Calculated properties

hybrid DFT (HSE06) gives barium sulfide (BaS) in P6₃/mmc a volume of the unit cell (4 atoms) of 129.3 Å³.
PET-MAD-S 1.6+D3(BJ) (machine-learned potential) predicts that Sc₃AlN₄ in R3̄m has a cell volume (hexagonal axes) of 248.9 Å³ and a number of formula units Z of 3.
optB86b-vdW gives 1T-Nb₂CS₂ in P3̄m1 a cell volume of 79.70 Å³, a number of formula units Z of 1 and a volume per atom of 15.94 Å³.
DFT (PBEsol) gives NaAgSeTe₂ in C2/c a unit cell volume of 573.6 Å³ and a number of formula units Z of 4.
r2SCAN+D4 gives PaXeF₉ in P1 a unit cell volume of 342.1 Å³, a number of formula units Z of 2 and a volume per atom of 15.55 Å³.
DFT (PBE) predicts that TaW₂N₃ in P6̄2c has a unit cell volume of 126.1 Å³ and a number of formula units Z of 2.
DFT (PBEsol) gives LuPtBi in P4₂/mmc a unit-cell volume of 148.0 Å³ and a number of atoms in the cell of 6.
DFT (PBEsol) predicts that Mg2SnSiN4 in I-42m has a cell volume V of 193.7 Å³ and a number of atoms in the cell of 16.
DFT (PBEsol) predicts that CsKGeCl₆ in F4̄3m has a volume of the unit cell of 988.5 Å³ and a number of atoms in the cell of 36.
DFT-LDA gives NaCaHfNbO₆ in F4̄3m a volume of the conventional unit cell of 502.9 Å³ and a number of formula units Z of 4.
DFT (PBEsol) predicts that TiV₃C₂P₂ in P3m1 has a unit-cell volume of 88.83 Å³ and a number of formula units Z of 1.
DFT (r2SCAN) gives La₄Ag₂O in I4/mmm a volume of the unit cell of 386.0 Å³, a number of atoms in the cell of 14 and a volume per atom of 27.57 Å³.